Simulation summary

formula, symmetry, functional, result
orthorhombic In2Te3, "Imm2, No. 44", vdW-DF2, cell volume 413.1 Å³; number of formula units Z 2
tetragonal BiKO6V2, "P4mm, No. 99", PBE+U, unit-cell volume (10 atoms) 144.4 Å³
trigonal Ga2In2Se3Te, "P3m1, No. 156", PBE+D3(BJ), volume of the unit cell 226.5 Å³; number of atoms in the cell 8; volume per atom 28.32 Å³
cubic Co3Mg4PtSb4, "P-43m, No. 215", r2SCAN meta-GGA, unit cell volume 224.7 Å³; number of atoms in the cell 12; volume per atom 18.72 Å³